CrP2O6 [C2/c] by HSE06 => largest magnitude of the magnetisation integrated over one Cr-centred atomic sphere 3.18 Bohr magnetons
Ba(IO3)2·H2O [C2/c] by B3LYP => calculated band gap 5.59 eV
Ba2MgMo4O10(SeO3)4 [P1] by HSE06 => calculated band gap 1.97 eV
CrFeNi2 [I-4m2] by r²SCAN => interband ε2 at 0.5 eV 45, interband ε2 at 0.75 eV 32, interband ε2 at 1 eV 33, interband ε2 at 1.25 eV 40, interband ε2 at 1.5 eV 46, interband ε2 at 2 eV 36